Simulation summary

- CuNa₂As in #63: r2SCAN+rVV10 unit cell volume 325.9 Å³, number of atoms in the cell 16, volume per atom 20.37 Å³
- PtBaTe in #109: WC unit-cell volume (12 atoms) 339.9 Å³
- half-Heusler IrTiSb in #216: r²SCAN cell volume V (12 atoms) 231.1 Å³, volume per atom 19.26 Å³
- InZnAgTe₂Se in #1: r²SCAN cell volume (Z = 2) 361.0 Å³
- Ru₆ZrHf₅ in #65: PBEsol unit cell volume 397.7 Å³, number of formula units Z 2
- Hf₃ZrSi₂Ge₂ in #6: r²SCAN unit-cell volume (8 atoms) 141.0 Å³
- Nb₆Sc₅MgO₂₄ in #2: r²SCAN volume of the unit cell 838.8 Å³, number of atoms in the cell 72
- Bi₂Al₂Ca in #166: r²SCAN unit cell volume (hexagonal axes) 455.9 Å³, number of atoms in the cell 15, volume per atom 30.40 Å³
- NiIr₃ in #187: LDA unit cell volume (Z = 1) 52.78 Å³
- RhLa in #63: r2SCAN+D4 cell volume 186.5 Å³, number of formula units Z 4, volume per atom 23.31 Å³
- Au in Fm-3m: LDA volume of the unit cell (4 atoms) 66.21 Å³, volume per atom 16.55 Å³
- WSnO₅ in #107: MACE-MPA-0 (machine-learned potential) cell volume 271.3 Å³, number of formula units Z 2